First-principles data

1. Hf$_{6}$ZrIn (Amm2, #38): r²SCAN ρ × λ (worst axis) 34.8 ×10⁻¹⁶ Ω m²
2. C2H8NNaO6P2 (P-1): r²SCAN+rVV10 C$_{44}$ 12.8 GPa, C$_{55}$ 12.2 GPa, C$_{66}$ 18.9 GPa, C$_{14}$ -4.6 GPa, C$_{15}$ -3.1 GPa, C$_{16}$ 0.4 GPa
3. Ga$_{2}$Al$_{2}$PAs$_{3}$ (P3m1, #156): HSE06 calculated bandgap 1.85 eV
4. HfTe (P4/nmm): rVV10 density of electronic states g(E) within roughly 0.2 eV on either side of the Fermi level 0.710 states/eV per atom, average Fermi velocity 2.992 10⁵ m/s
5. Ca$_{3}$SnSe$_{4}$ (P4/mmm, #123), (001) plane strained biaxially by -0.8%: LDA calculated direct gap E$_{g}$,dir 0.331 eV
6. Na$_{2}$Ba$_{6}$Si$_{4}$O$_{15}$ (P2$_{1}$/c, #14): r²SCAN K/G 1.89, longitudinal wave velocity 5.34 km s⁻¹, v$_{t}$ 2.97 km s⁻¹, average sound velocity 3.31 km s⁻¹, Debye temperature θ$_{D}$ 398 K, κ$_{L}$,min 1.0 W/mK
7. NbOI$_{2}$Cl (C2, #5): r²SCAN+rVV10 shifted to the HSE06 gap calculated absorption onset energy minus bandgap 0.16 eV, direct absorption edge (α = 10 μm⁻¹) 2.41 eV, α at 589 nm (direct transitions only) 1.7 per μm, ideal solar cell efficiency for a 0.5 μm thick absorber with direct absorption only 21.0 %
8. Zn$_{2}$GeSiAs$_{4}$ (I-42m, #121), at 600 kelvin: r²SCAN size of cubic forces relative to harmonic forces in per cent for classical thermal motion 23, four-phonon percentage of the total scattering rate of heat-carrying phonons 18, percentage of lattice thermal conductivity from wave-like tunnelling 2
9. CuMg2V2O8 (P21/c), at 600 K: r²SCAN a-axis lattice thermal conductivity of a single 100 nm grain 2.7 W/mK, b-axis κ$_{ph}$ within one 100 nm crystallite 2.8 W/mK, single-grain lattice thermal conductivity κ$_{l}$ (c axis, 100 nm grain) 2.6 W/mK
10. Sr$_{3}$PtAg (P2$_{1}$/c, #14): r²SCAN EFG V$_{zz}$ (Ag) -5.36 ×10²¹ V/m², η of the EFG at Ag 0.38
11. La$_{2}$O$_{2}$Te(103) (I4/mmm) with a Co(111) (Fm-3m) overlayer: r²SCAN+rVV10 shortest interfacial contact distance 1.97 Å, interface dipole 2.25 eV
12. LiHfIrGe (F-43m, #216): mTASK average electron effective mass 0.45 m_0